Computed values

Au2 La1(10$\bar{1}$1) (P6/mmm) by RPBE → adsorption energy of N by RPBE -0.17 eV